Computed values

DFT (r2SCAN) predicts that AgHfF6 (Fm-3m) has a magnitude of the Ag spin magnetic moment with spin-orbit coupling of 0.64 μ_B and a total spin moment (SOC included) of 0.99 μB per formula unit.
DFT (r2SCAN) predicts that Hf4MnIn3 (P4/mmm) has a D(E_F) of 0.54 per eV per atom.
DFT (r2SCAN) predicts that Fe9Se8 (P4mm) has an average volume per atom of 20.6 Å^3/atom.
DFT (r2SCAN) gives BaP2TeS8 (R-3) an occupation n_5p per Ba atom of 6.0, a centroid of the occupied Ba 5p PDOS (E_VBM = 0) of -12.30 eV, an occupation n_3p per P atom of 2.8, an occupation n_5s per Te atom of 2.0, a centroid of the occupied Te 5s PDOS (E_VBM = 0) of -11.44 eV and an occupation n_5p per Te atom of 3.0.
r²SCAN+rVV10 with HSE06 band edges gives the paraelectric BaAl2O4(10-10)/SiO2(101) (I-42d) heterojunction an E_v(BaAl2O4) - E_v(SiO2) of 1.92 eV and an E_c(BaAl2O4) - E_c(SiO2) of -0.272 eV.
DFT (r2SCAN) gives Zr(SeO3)2 (P21/c) a convex hull distance ΔE_hull of 0.0 meV/atom, a cohesive energy E_c of 4.87 eV per atom and a calculated density of 4.00 g/cm^3. Measurements on Zr(SeO3)2 (phase not stated) find a density of 4.3 g/cm³.
hybrid DFT (HSE06) gives Sc2BaO4 (C2/c) a calculated smallest direct gap of 5.60 eV.
PBEsol+DMFT predicts that Nb3ScC2P2 (P3m1) (uniaxially strained by -0.5% along [1-100]) has a max. long-lived d moment (PM state) of 0.040 μ_B, a largest instantaneous d-shell magnetic moment of 1.684 μ_B and a quasiparticle mass enhancement 1/Z of 1.061.